First-principles data

With r2SCAN+U, we obtain for NbO$_{5}$U [P222$_{1}$, no. 17] a ΔE to next VB (same spin) of 0.00 eV.